Computed values

C4 Hf1 Nb4 Sn1 in R-3m
functional: PET-OMAD, quasi-harmonic to first order (on a structure that the potential relaxed and DFT didn't)
orientationally averaged coefficient of linear thermal expansion α at 300 K from a machine-learned interatomic potential: 6.8 10⁻⁶/K
α_a(300 K) from a machine-learned interatomic potential: 7.1 10⁻⁶/K
MLIP-predicted axial thermal expansion coefficient α_b at 300 K: 7.1 10⁻⁶/K
thermal expansion coefficient along the c axis at 300 K from a machine-learned potential: 6.3 10⁻⁶/K

LaYSi2O7 in C2
functional: PET-MAD, quasi-harmonic to first order (on a structure that the potential relaxed and DFT didn't)
orientationally averaged coefficient of linear thermal expansion α at 300 K from a machine-learned interatomic potential: 2.6 10⁻⁶/K
MLIP-predicted mean CLTE, 300 K to 1000 K: 3.8 10⁻⁶/K
MLIP-predicted mode-averaged Gruneisen parameter at T = 300 K: 0.43

Tm3 Zn11 in Immm
functional: a learned potential, quasi-harmonic to first order, on a structure that the potential relaxed and DFT didn't
orientationally averaged coefficient of linear thermal expansion α at 300 K from a machine-learned interatomic potential: 17.5 10⁻⁶/K
MLIP-predicted mode-averaged Gruneisen parameter at T = 300 K: 1.79
α_V K_T (300 K, ML potential): 4.12 MPa/K
α_a(300 K) from a machine-learned interatomic potential: 12.8 10⁻⁶/K
MLIP-predicted axial thermal expansion coefficient α_b at 300 K: 24.0 10⁻⁶/K
thermal expansion coefficient along the c axis at 300 K from a machine-learned potential: 15.7 10⁻⁶/K

B2 Ca1 Co2 in I4/mmm
functional: a learned potential, quasi-harmonic to first order, on a structure that the potential relaxed and DFT didn't
orientationally averaged coefficient of linear thermal expansion α at 300 K from a machine-learned interatomic potential: 8.8 10⁻⁶/K
MLIP-predicted mean CLTE, 300 K to 1000 K: 10.0 10⁻⁶/K
MLIP-predicted mode-averaged Gruneisen parameter at T = 300 K: 1.01
α_V K_T (300 K, ML potential): 2.59 MPa/K
α_a(300 K) from a machine-learned interatomic potential: 6.4 10⁻⁶/K
MLIP-predicted axial thermal expansion coefficient α_b at 300 K: 6.4 10⁻⁶/K

Na2 O5 Pb1 Sr2 in C2/m
functional: a learned potential, quasi-harmonic to first order, on a structure that the potential relaxed and DFT didn't
orientationally averaged coefficient of linear thermal expansion α at 300 K from a machine-learned interatomic potential: 14.9 10⁻⁶/K
MLIP-predicted mean CLTE, 300 K to 1000 K: 16.2 10⁻⁶/K
MLIP-predicted mode-averaged Gruneisen parameter at T = 300 K: 1.29
α_V K_T (300 K, ML potential): 3.12 MPa/K

As2 Ru1 Zr6 in P-62m
functional: a learned potential, quasi-harmonic to first order, on a structure that the potential relaxed and DFT didn't
orientationally averaged coefficient of linear thermal expansion α at 300 K from a machine-learned interatomic potential: 8.8 10⁻⁶/K
MLIP-predicted mode-averaged Gruneisen parameter at T = 300 K: 1.74
α_V K_T (300 K, ML potential): 3.50 MPa/K
α_a(300 K) from a machine-learned interatomic potential: 1.3 10⁻⁶/K
MLIP-predicted axial thermal expansion coefficient α_b at 300 K: 1.3 10⁻⁶/K
thermal expansion coefficient along the c axis at 300 K from a machine-learned potential: 23.6 10⁻⁶/K

Ba2TiOF6 in Cc
functional: a learned potential, quasi-harmonic to first order, on a structure that the potential relaxed and DFT didn't
orientationally averaged coefficient of linear thermal expansion α at 300 K from a machine-learned interatomic potential: 18.0 10⁻⁶/K
MLIP-predicted mode-averaged Gruneisen parameter at T = 300 K: 1.44
α_V K_T (300 K, ML potential): 3.35 MPa/K

Cd2 O4 Si1 in Fddd
functional: a learned potential, quasi-harmonic to first order, on a structure that the potential relaxed and DFT didn't
orientationally averaged coefficient of linear thermal expansion α at 300 K from a machine-learned interatomic potential: 8.3 10⁻⁶/K
MLIP-predicted mean CLTE, 300 K to 1000 K: 9.5 10⁻⁶/K
MLIP-predicted mode-averaged Gruneisen parameter at T = 300 K: 1.28
α_V K_T (300 K, ML potential): 3.15 MPa/K
α_a(300 K) from a machine-learned interatomic potential: 8.9 10⁻⁶/K
MLIP-predicted axial thermal expansion coefficient α_b at 300 K: 13.3 10⁻⁶/K